Simulation summary

| formula | symmetry | case | functional | atomic volume [Å³ per atom] |
|---|---|---|---|---|
| trigonal Sn2GeSi9 | P3m1 | - | SCAN | 22.3 |
| hexagonal ordered IrSn0.5Ge0.5 | P-6m2 | (1+1) SL | revTPSS | 17.6 |